crystal	symmetry	theory	result
NbHfC2	R-3m	SevenNet-l3i5 (machine-learned potential)	conventional cell volume (hexagonal axes, 12 atoms) 143.2 Å³; volume per atom 11.93 Å³
Ra3Pt2	R-3m	DFT-r2SCAN	unit cell volume (hexagonal axes) 660.5 Å³; number of atoms in the cell 15
Mo3NbZr2	R-3m, #166	DFT-r2SCAN	unit cell volume (hexagonal axes, Z = 3) 336.8 Å³; volume per atom 18.71 Å³
CGe4Si3Sn2	R3m, #160	DFT-PBEsol	cell volume V (hexagonal axes) 649.2 Å³; number of atoms in the cell 30
Ba6O2SnZn	Pmma, #51	DFT-PBEsol	conventional cell volume 618.6 Å³; number of atoms in the cell 20
HfO3Tl2	P21/m, #11	DFT-r2SCAN	volume of the conventional unit cell (12 atoms) 236.5 Å³
GaRuSr2	R3m, #160	r²SCAN+rVV10	unit cell volume (hexagonal axes, Z = 3) 386.6 Å³; volume per atom 32.22 Å³
K2NiF4-type Ba2O4Sn	-	PET-OMat-S (machine-learned potential)	volume of the unit cell 239.6 Å³; number of formula units Z 2
Al2H6K2O7	Aea2, #41	DFT-r2SCAN	volume of the conventional unit cell (68 atoms) 758.9 Å³
AlRu7	P-6m2, #187	PET-OMAD-S (machine-learned potential)	cell volume V (Z = 1) 106.9 Å³
InFe3O6	R3	PET-OMat-S (machine-learned potential)	unit cell volume (hexagonal axes) 336.4 Å³; number of formula units Z 3
Ag3As2FrRb2	R-3m, #166	MS2	unit cell volume (hexagonal axes, 24 atoms) 738.3 Å³; volume per atom 30.76 Å³